First-principles data

At the PBEsol+DMFT level, trigonal CoCu$_{2}$ (space group P$\bar{3}$m1, no. 164) shows an electronic heat capacity coefficient γ of 25.401 mJ/(mol K²).